First-principles data

epsilon-InSe (space group P-6m2) | DFT (r2SCAN) | Fröhlich effective mass for holes: 0.43 mₑ | Frohlich mass (electron): 0.12 mₑ
ScGaO₃ (space group C2/c) | DFT (r2SCAN) | Fröhlich effective mass for holes: 2.7 mₑ | Frohlich mass (electron): 0.53 mₑ
hexagonal YInO₃ (space group P6₃cm) | DFT (r2SCAN) | Fröhlich effective mass for holes: 2.9 mₑ | Frohlich mass (electron): 0.40 mₑ